First-principles data

C₁₁H₁₅CuCl₂N₂O₂ (P1, No. 1) by PET-MAD-S 1.6+D3(BJ) (machine-learned potential) => volume of the unit cell (33 atoms) 318.1 Å³
Mn₃Co₂O₈ (R-3m, No. 166) by r2SCAN meta-GGA => volume of the unit cell (hexagonal axes, 39 atoms) 398.2 Å³
ZnN₆ (C2, No. 5) by DFT (PBEsol) => volume of the unit cell 395.8 Å³, number of atoms in the cell 28
rocksalt yttrium monosulfide (Fm-3m, No. 225) by PET-MAD-S 1.6 (machine-learned potential) => volume of the unit cell (Z = 4) 169.4 Å³
IrFe₂MnO₈ (P2, No. 3) by r2SCAN meta-GGA => volume of the unit cell 117.8 Å³, number of formula units Z 1
C₁₆H₁₆ClN₃O₄ (P-1, No. 2) by r2SCAN+rVV10 => volume of the unit cell (80 atoms) 764.8 Å³, volume per atom 9.560 Å³
Th3AsN3 (C2/m) by r2SCAN meta-GGA => volume of the unit cell (28 atoms) 579.6 Å³
BaTeI (Immm, No. 71) by PET-MAD-S 1.6 (machine-learned potential) => volume of the unit cell 534.4 Å³, number of atoms in the cell 12
Cu₆NiCo (R3m, No. 160) by PET-OMat-S (machine-learned potential) => volume of the unit cell (hexagonal axes) 276.7 Å³, number of atoms in the cell 24
Th3N4 (R-3m) by r2SCAN+rVV10 => volume of the unit cell (hexagonal axes) 353.4 Å³, number of atoms in the cell 21
Zr3NiAl2C (Fd-3m) by r2SCAN meta-GGA => volume of the unit cell (112 atoms) 1780 Å³, volume per atom 15.89 Å³
Sn4Si3C (Cm) by SevenNet-l3i5 (machine-learned potential) => volume of the unit cell 402.0 Å³, number of atoms in the cell 16
ReSeS (F-43m) by r2SCAN+rVV10 => volume of the unit cell (Z = 16) 898.1 Å³, volume per atom 18.71 Å³
NaPbMgCl6 (P-31c) by r2SCAN+rVV10 => volume of the unit cell 459.2 Å³, number of formula units Z 2
NbPtGa (F-43m) by PET-OMAD-S (machine-learned potential) => volume of the unit cell (12 atoms) 216.3 Å³, volume per atom 18.03 Å³
BeSe (beryllium selenide) (P-3m1, No. 164) by rev-vdW-DF2 => volume of the unit cell (Z = 2) 73.43 Å³
Tm₂Te₄O₁₁ (C2/c, No. 15) by r2SCAN+rVV10 => volume of the unit cell (68 atoms) 937.7 Å³
BaSe₃ (barium triselenide) (Cmcm, No. 63) by PET-OMat-S+D3(BJ) (machine-learned potential) => volume of the unit cell 528.6 Å³, number of formula units Z 4
Mo₃Fe (Fm-3m, No. 225) by EAM (force field) => volume of the unit cell 234.7 Å³, number of atoms in the cell 16, volume per atom 14.67 Å³
CdHfN2 (R-3m) by DFT (PBEsol) => volume of the unit cell (hexagonal axes) 149.6 Å³, number of atoms in the cell 12
SiS2 (Pa-3) by PET-OMat-S+D3(BJ) (machine-learned potential) => volume of the unit cell (12 atoms) 183.0 Å³, volume per atom 15.25 Å³
delta-Al₃Pd₂ by EAM (force field) => volume of the unit cell 88.49 Å³, number of formula units Z 1
AlLa₃C (Pm-3m, No. 221) by SevenNet-l3i5 (machine-learned potential) => volume of the unit cell (Z = 1) 141.1 Å³, volume per atom 28.22 Å³
GaPu (P4/mmm, No. 123) by PET-OMat-S (machine-learned potential) (remark: not the ground state) => volume of the unit cell (Z = 1) 43.11 Å³, volume per atom 21.55 Å³